DFT results

1. NaYbP₂S₆ (space group P-1, no. 2): r2SCAN unscreened free-carrier plasma energy ħω_p 0.43 eV, smallest principal Drude plasma energy ħω_p 0.30 eV, lowest volume plasmon energy Ep 18.46 eV, solar absorptance of an opaque sample 84 %, T_vis of a 10 nm film 92 %, width of the energy range where the principal components of Re ε differ in sign 0.00 eV